amorphous Ni50B35Ta15 by r²SCAN (remark: a learned potential made the glass) -> DOS at the Fermi level 0.49 per eV per atom, γ_bare 1.4 ×10⁻⁴ k_B/K per atom
Al2 Ba1 Ca2 Ga2 (space group R-3m) by r²SCAN -> energy above hull (E_hull) 66 meV atom⁻¹, cohesive energy Ec 3.11 eV/atom, DOS at the Fermi level 0.47 per eV per atom, bare electronic specific heat coefficient γ 7.77 mJ/(mol K²), volumetric mass density 3.58 g/cm³
Mn1 V2 W1 (space group F-43m) by r²SCAN -> energy above hull (E_hull) 119 meV atom⁻¹, cohesive energy Ec 5.17 eV/atom, DOS at the Fermi level 0.56 per eV per atom, bare electronic specific heat coefficient γ 5.28 mJ/(mol K²), volumetric mass density 10.61 g/cm³, formation energy per atom including spin-orbit coupling -0.028 eV/atom
glassy S0.5Se0.36Ge0.14 by r2SCAN+rVV10 (remark: a learned potential made the glass) -> vibrational entropy at 300 K 4.35 k_B per atom, phonon zero-point energy 36.0 meV atom⁻¹
Ga4 Pt2 Ti3 (space group C2/m) by r²SCAN -> energy above hull (E_hull) 14 meV atom⁻¹, cohesive energy Ec 4.84 eV/atom, DOS at the Fermi level 0.35 per eV per atom, bare electronic specific heat coefficient γ 7.38 mJ/(mol K²), volumetric mass density 9.64 g/cm³, formation energy per atom including spin-orbit coupling -0.749 eV/atom
Ga2 Ru1 (space group I4/mmm) by r²SCAN -> S_298.15 91.62 J/(mol K)
Cu1 Sc1 Zr2 (space group Immm) by r²SCAN -> energy above hull (E_hull) 85 meV atom⁻¹, cohesive energy Ec 4.88 eV/atom, DOS at the Fermi level 0.89 per eV per atom, bare electronic specific heat coefficient γ 8.36 mJ/(mol K²), volumetric mass density 5.89 g/cm³
Ba2 Cd1 (space group I4/mmm) by r2SCAN+rVV10 -> energy above hull (E_hull) 0.0 meV atom⁻¹, cohesive energy Ec 2.18 eV/atom, DOS at the Fermi level 1.04 per eV per atom, bare electronic specific heat coefficient γ 7.35 mJ/(mol K²), volumetric mass density 4.66 g/cm³
Mg1 Pd2 Zn10 (space group Fmmm) by r²SCAN -> energy above hull (E_hull) 102 meV atom⁻¹, cohesive energy Ec 2.08 eV/atom, DOS at the Fermi level 0.27 per eV per atom, bare electronic specific heat coefficient γ 8.3 mJ/(mol K²), volumetric mass density 7.45 g/cm³
ordered In0.4Ga0.4Al0.2As (space group I-4m2) by r²SCAN -> linear CTE α_avg (300 K) 4.975 ppm/°C, Grüneisen coefficient at a temperature of 300 K 0.644, isobaric heat capacity at 300 K 46.54 J/(mol K), S_298.15 68.52 J/(mol K)
B1 Hf3 In1 (space group Pm-3m) by r²SCAN -> energy above hull (E_hull) 18 meV atom⁻¹, cohesive energy Ec 5.98 eV/atom, DOS at the Fermi level 0.46 per eV per atom, bare electronic specific heat coefficient γ 5.40 mJ/(mol K²), volumetric mass density 11.39 g/cm³, formation energy per atom including spin-orbit coupling -0.454 eV/atom
Co2 Zn3 (space group I4/mmm), double counting: fixed, bands: r2scan, kelvin: 600 by r2SCAN+DMFT at 600 K with a fixed double counting -> magnetic-ion contribution to the states at the poorer edge of the DMFT gap (0 if there is no gap or a wide band sets it) 0.00 %, electronic heat capacity coefficient by DMFT 23.5 mJ/(mol K²)
Bi2 O3 (space group P-421c) by r²SCAN -> CV at 50 K 34.5 J/(mol K), CV at 100 K 62.5 J/(mol K), CV at 200 K 92.5 J/(mol K), CV at 298 K 106.0 J/(mol K), CV at 600 K 119.0 J/(mol K), CV at 1000 K 122.5 J/(mol K) [observed: Bi2 O3 (P21/c): heat capacity = 113.7 J/(mol K) (298.15 K)]
Cu5 Ti1 Zn2 (space group I4/mmm) by r²SCAN -> energy above hull (E_hull) 58 meV atom⁻¹, cohesive energy Ec 3.46 eV/atom, DOS at the Fermi level 0.30 per eV per atom, bare electronic specific heat coefficient γ 5.68 mJ/(mol K²), volumetric mass density 8.20 g/cm³
Ag2 S2 Se1 Sn1 (space group Cmc21), element: Ag by a learned potential, harmonic, at constant volume, without any electrons' part, on a structure that the potential relaxed and DFT didn't -> constant-volume heat capacity CV at 298 K (MLIP, harmonic approximation) 139.8 J/(mol K)
YAgCr2O8 (space group I-4m2) by r²SCAN -> vibrational contribution to the entropy at 50 K 26 J/(mol K), vibrational contribution to the entropy at 100 K 85 J/(mol K), vibrational contribution to the entropy at 200 K 190 J/(mol K), vibrational contribution to the entropy at 298 K 272 J/(mol K), vibrational contribution to the entropy at 600 K 446 J/(mol K), vibrational contribution to the entropy at 1000 K 590 J/(mol K)
B1 Er1 Fe4 (space group P6/mmm) by r²SCAN -> energy above hull (E_hull) 19 meV atom⁻¹, DOS at the Fermi level 0.37 per eV per atom, bare electronic specific heat coefficient γ 5.28 mJ/(mol K²), volumetric mass density 8.62 g/cm³, M_tot (excl. 4f) 8.38 μB per formula unit
Ga12 Lu4 Pd1 (space group Im-3m) by r²SCAN -> energy above hull (E_hull) 0.0 meV atom⁻¹, cohesive energy Ec 3.84 eV/atom, DOS at the Fermi level 0.16 per eV per atom, bare electronic specific heat coefficient γ 6.3 mJ/(mol K²), volumetric mass density 9.02 g/cm³
Ga1 Ni1 Sb1 (space group R-3m) by PBEsol+DMFT -> electronic specific heat coefficient Cel/T 3.288 mJ/(mol K²)
CoSn2 with copper occupying 4 out of 8 cobalt sites by r²SCAN -> volume change on formation from the elements -11.5 %, enthalpy of formation 0.0476 eV/atom, energy relative to competing phases 0.068 eV/atom
D03 Cu3Al by r²SCAN -> frequency of the lowest Γ-point optical mode (negative values denote imaginary frequencies) 163.1 1/cm, linear CTE α_avg (300 K) 15.31 ppm/°C, Grüneisen coefficient at a temperature of 300 K 2.161, isobaric heat capacity at 300 K 95.88 J/(mol K), S_298.15 128.52 J/(mol K) [observed: Cu3Al (phase not stated): heat capacity = 97.24 J/(mol K) (290 to 373 K, mean over 17-100 C)]
Rh2 Zn1 Zr2 (space group Immm) by r²SCAN -> energy above hull (E_hull) 74 meV atom⁻¹, cohesive energy Ec 5.46 eV/atom, DOS at the Fermi level 0.82 per eV per atom, bare electronic specific heat coefficient γ 9.70 mJ/(mol K²), volumetric mass density 8.57 g/cm³
C16 Zr2Ni by PBEsol+DMFT -> electronic specific heat coefficient Cel/T 7.824 mJ/(mol K²) [observed: Sommerfeld coefficient = 14.55 mJ/(mol K²) (CuAl2 type)]
Al2 Ni1 Pt1 Ti2 (space group P-6m2) by r²SCAN -> energy above hull (E_hull) 52 meV atom⁻¹, cohesive energy Ec 5.22 eV/atom, DOS at the Fermi level 0.53 per eV per atom, bare electronic specific heat coefficient γ 7.44 mJ/(mol K²), volumetric mass density 7.62 g/cm³, formation energy per atom including spin-orbit coupling -0.734 eV/atom